Simulation summary

We ran G₀W₀@r2SCAN on Al2GeSe (P-4m2, No. 115) and found that its G₀W₀ valence-band complexity factor is 1.8, its G₀W₀ quasiparticle hole mass in the direction of smallest mass is 0.36 mₑ, its G0W0 hole effective mass along the heaviest direction is 0.99 mₑ, its assured Fermi surface complexity factor for holes from G0W0 is 1.3 and its assured valence-band density of states effective mass in the G0W0 approximation is 0.58 mₑ.